Cu₂Co [P3̄m1] by r2SCAN meta-GGA => DOS within ~0.4 eV of E_F 0.562 states/eV per atom, spin polarisation near the Fermi level -45.34 %, highest phonon frequency at q = 0 for the cell used in the calculation 272.7 cm-1, max. atomic spin moment m_s 1.886 Bohr magnetons
Nb4MnRu [Amm2] by r2SCAN meta-GGA => DOS within ~0.4 eV of E_F 0.628 states/eV per atom, total energy with respect to the Pmmn-ordered phase 1.195 meV/atom
AgAu₂Pd₉ [P4/mmm], neutral vacancy on the Au sublattice, 24-atom cell by r2SCAN meta-GGA => DOS within ~0.4 eV of E_F 1.103 states/eV per atom
Ba4CuAgAu2O8 [I4/mmm] by r2SCAN meta-GGA => DOS within ~0.4 eV of E_F 0.618 states/eV per atom
Au₂Sr₂Ge₃ [P2₁/m] by HSE06 hybrid DFT => DOS within ~0.4 eV of E_F 0.265 states/eV per atom
rutile VO2 [P42/mnm] by r2SCAN+rVV10 => DOS within ~0.4 eV of E_F 0.459 states/eV per atom, spin polarisation near the Fermi level 99.54 %, max. atomic spin moment m_s 0.954 Bohr magnetons
NbPt3 [P21/m], at 5 GPa by DFT-LDA => DOS within ~0.4 eV of E_F 0.523 states/eV per atom
Zr₃As₄ [I4̄3d] by mTASK => DOS within ~0.4 eV of E_F 0.152 states/eV per atom
Sc6IrAg5 [Immm], neutral Ag vacancy (site 2 of 3), 24-atom cell by r2SCAN+SOC => DOS within ~0.4 eV of E_F 0.761 states/eV per atom
Pb₄Ni₃La₄ [R3] by HISS => DOS within ~0.4 eV of E_F 0.473 states/eV per atom
ordered Ti₂Mg₀.₅Cd₀.₅ [Cmmm] by AM05 (remark: doubtful: the average over energy may be far from the value at the Fermi level itself, and can even change the other way) => DOS within ~0.4 eV of E_F 0.752 states/eV per atom
Sc₃S₄ [C2/m] by optB88-vdW => DOS within ~0.4 eV of E_F 0.323 states/eV per atom
Tl₂Zn₄NbTa [P4/mmm] by r2SCAN meta-GGA => DOS within ~0.4 eV of E_F 0.265 states/eV per atom
Sn₄SbP₂ [R3̄m], In-for-Sn substitution (6-fold site), 1 in 16 by HSE06 hybrid DFT (remark: doubtful) => DOS within ~0.4 eV of E_F 0.311 states/eV per atom
InPt₃ [C2/m], neutral vacancy on the Pt sublattice (site 3 of 3), 32-atom cell by AM05 => DOS within ~0.4 eV of E_F 0.613 states/eV per atom
Ti2Co3NiAl6 [I4mm] by r2SCAN meta-GGA => DOS within ~0.4 eV of E_F 0.578 states/eV per atom
ZrHf₃Y₄Sb₄ [C2/m] by optB86b-vdW => DOS within ~0.4 eV of E_F 0.954 states/eV per atom
Fe₃U₂Si [P6₃/mmc] by PBEsol+SOC => DOS within ~0.4 eV of E_F 1.563 states/eV per atom
Hf₃Sc₂YN₆ [C2/m] by r2SCAN+D3(BJ)+SOC => DOS within ~0.4 eV of E_F 0.233 states/eV per atom
RuNb₁₁ [Immm], +1.5% uniaxial strain along [010] by DFT (PBEsol) => DOS within ~0.4 eV of E_F 1.094 states/eV per atom, E_strained − E_unstrained 2.293 meV/atom, uniaxial stress σ (positive in tension) 3.232 GPa
MgCu5 [F-43m], Zn substituting for Mg, 1 in 4 by r2SCAN meta-GGA => DOS within ~0.4 eV of E_F 0.322 states/eV per atom
Cu₂Rh₄Zr₅Hf [I4mm], +1.5% biaxial strain in the (110) plane by HISS => DOS within ~0.4 eV of E_F 0.579 states/eV per atom, E_strained − E_unstrained 2.165 meV/atom, mean in-plane normal stress in the tension-positive convention 1.376 GPa
La4PtSeS2 [P2/m], Te substituting for Se, 1 in 4 by r2SCAN meta-GGA => DOS within ~0.4 eV of E_F 0.651 states/eV per atom
SnZn₄La₂Ge₃ [C222], Al-for-Ge substitution (4-fold site), 1 in 9 by optB88-vdW => DOS within ~0.4 eV of E_F 0.404 states/eV per atom
Ni₅Pd₂Co₂ [C2/m] by r2SCAN meta-GGA => DOS within ~0.4 eV of E_F 0.972 states/eV per atom, spin polarisation near the Fermi level -73.33 %, polycrystalline shear modulus in the Voigt-Reuss-Hill approximation 79.42 GPa, Young's modulus (Voigt–Reuss–Hill average) 210.8 GPa, max. atomic spin moment m_s 2.113 Bohr magnetons, Poisson's ratio ν_H in the Hill approximation 0.327
PtPdBa₈P₂ [C2/m] by r2SCAN meta-GGA => DOS within ~0.4 eV of E_F 0.665 states/eV per atom, highest phonon frequency at q = 0 for the cell used in the calculation 211.4 cm-1
CuCoRuTi₃ [P4mm] by MS-PBEl => DOS within ~0.4 eV of E_F 0.853 states/eV per atom
Hf3Zr3In [P63/m], neutral Hf vacancy, 28-atom cell by r2SCAN+SOC => DOS within ~0.4 eV of E_F 0.929 states/eV per atom
D8m W₅Si₃, +0.8% biaxial strain in the (110) plane by r2SCAN+SOC => DOS within ~0.4 eV of E_F 0.549 states/eV per atom
AlB2-type MnB2 [P6/mmm] by MS1 => DOS within ~0.4 eV of E_F 0.166 states/eV per atom, max. atomic spin moment m_s 2.954 Bohr magnetons [observed: ordered moment = 2.6 μB (for Mn, 77 K)]
Mo₃NbTa₂ [C2/m] by DFT (PBEsol) => DOS within ~0.4 eV of E_F 0.690 states/eV per atom
AlB₂N₂P [P3m1] by r2SCAN+D3(BJ) => DOS within ~0.4 eV of E_F 0.059 states/eV per atom